{"formula": "HfCu", "sg": "Pm-3m", "xc": "PBE", "unit cell volume (Z = 1) [Å³]": 33.92}
{"formula": "D022 NbAl₃", "xc": "MACE-MPA-0 (machine-learned potential)", "cell volume V (Z = 2) [Å³]": 123.8, "volume per atom [Å³]": 15.47}
{"formula": "orthorhombic Ba₂InSbSe₅", "sg": "Cmc2₁", "xc": "r²SCAN+D4", "volume of the unit cell (36 atoms) [Å³]": 1086, "volume per atom [Å³]": 30.16}
{"formula": "cubic RhPtAs", "sg": "Fm3̄m", "xc": "r²SCAN+rVV10", "unit cell volume [Å³]": 1532, "number of formula units Z": 32, "volume per atom [Å³]": 15.96}
{"formula": "orthorhombic Sc₂ZrO₅", "sg": "Pnma", "xc": "r²SCAN", "volume of the conventional unit cell [Å³]": 428.2, "number of atoms in the cell": 32}
{"formula": "monoclinic BaAgAuF₆", "sg": "C2", "xc": "PBEsol", "conventional cell volume (18 atoms) [Å³]": 307.3}
{"formula": "rhombohedral In₇P₂As₅", "sg": "R3m", "xc": "r²SCAN+D3(BJ)-ATM", "unit cell volume (hexagonal axes, 42 atoms) [Å³]": 1150}
{"formula": "orthorhombic La₂Y₄NiAl₂", "sg": "Immm", "xc": "r²SCAN", "volume of the conventional unit cell [Å³]": 1016, "number of formula units Z": 4}
{"formula": "monoclinic PbS₃", "sg": "P2₁/m", "xc": "r²SCAN+rVV10", "volume of the unit cell [Å³]": 213.1, "number of atoms in the cell": 8}
{"formula": "Ho4Mn4In7", "sg": "I4/mmm", "xc": "PBE", "volume of the conventional unit cell (60 atoms) [Å³]": 1361, "volume per atom [Å³]": 22.69}
{"formula": "rhombohedral Sb₂Te₃", "sg": "R3̄m", "xc": "PET-MAD-S 1.6+D3(BJ) (machine-learned potential)", "unit-cell volume (hexagonal axes) [Å³]": 493.3, "number of atoms in the cell": 15, "volume per atom [Å³]": 32.89}
{"formula": "Ba2HgB2O6", "sg": "R-3m", "xc": "SevenNet-l3i5+D3(BJ) (machine-learned potential)", "volume of the unit cell (hexagonal axes) [Å³]": 475.9, "number of atoms in the cell": 33}
{"formula": "SnGe4SeTe4", "sg": "Cm", "xc": "PBEsol", "unit cell volume [Å³]": 525.0, "number of atoms in the cell": 20}
{"formula": "tetragonal La₂BiCoTiN₃", "sg": "P4/nmm", "xc": "PBEsol", "unit cell volume [Å³]": 262.9, "number of formula units Z": 2}
{"formula": "tetragonal CaCoGe", "sg": "P4/nmm", "xc": "PBEsol", "cell volume V [Å³]": 109.8, "number of atoms in the cell": 6}
{"formula": "tetragonal GaIn₂As₂Sb", "sg": "I4̄m2", "xc": "PBEsol", "conventional cell volume (12 atoms) [Å³]": 339.7}
{"formula": "rhombohedral In₂Ga₂Sb₃As", "sg": "R3m", "xc": "PBEsol", "conventional cell volume (hexagonal axes, 24 atoms) [Å³]": 719.5}
{"formula": "Mn2FeGe3", "sg": "P212121", "xc": "r²SCAN", "unit cell volume [Å³]": 328.8, "number of atoms in the cell": 24}
{"formula": "monoclinic In₃Ga₂Sb₅", "sg": "C2", "xc": "r²SCAN", "unit cell volume [Å³]": 650.5, "number of atoms in the cell": 20}
{"formula": "Mg3CdO2S2", "sg": "C2", "xc": "SevenNet-l3i5+D3(BJ) (machine-learned potential)", "unit cell volume [Å³]": 274.3, "number of formula units Z": 2}
{"formula": "trigonal Mo₃SSe₃Te₂", "sg": "P3m1", "xc": "rVV10", "cell volume V [Å³]": 202.2, "number of atoms in the cell": 9}
{"formula": "trigonal NaNb₂Se₃S", "sg": "P3m1", "xc": "r²SCAN+rVV10", "cell volume V [Å³]": 148.0, "number of formula units Z": 1, "volume per atom [Å³]": 21.14}
{"formula": "hexagonal Bi₂O₃", "sg": "P6₂", "xc": "r²SCAN", "cell volume (15 atoms) [Å³]": 333.3}
{"formula": "hexagonal Co₄InNi", "sg": "P6̄m2", "xc": "r²SCAN+rVV10", "cell volume (Z = 1) [Å³]": 74.72}
{"formula": "LiBeCl3", "sg": "C2", "xc": "r²SCAN", "unit cell volume [Å³]": 424.0, "number of atoms in the cell": 20, "volume per atom [Å³]": 21.20}
{"formula": "tetragonal NbCoRu₂", "sg": "P4/mmm", "xc": "r²SCAN", "unit cell volume (4 atoms) [Å³]": 55.20}
{"formula": "rhombohedral Pt", "sg": "R3̄m", "xc": "PBEsol", "cell volume V (hexagonal axes, 9 atoms) [Å³]": 135.7}
{"formula": "TiSn2S2Se4", "sg": "P3m1", "xc": "LDA", "unit cell volume (9 atoms) [Å³]": 199.8, "volume per atom [Å³]": 22.20}
{"formula": "CuVO3", "sg": "C2/m", "xc": "r²SCAN", "volume of the conventional unit cell (Z = 4) [Å³]": 235.4, "volume per atom [Å³]": 11.77}
{"formula": "BeV4N5", "sg": "R3m", "xc": "r²SCAN", "volume of the unit cell (hexagonal axes) [Å³]": 249.6, "number of formula units Z": 3}
{"formula": "cubic LiNbFeGa", "sg": "F4̄3m", "xc": "r²SCAN", "unit cell volume [Å³]": 213.6, "number of formula units Z": 4}
{"formula": "orthorhombic LaYPt₂", "sg": "Amm2", "xc": "SevenNet-0 (machine-learned potential)", "volume of the unit cell (Z = 2) [Å³]": 191.7}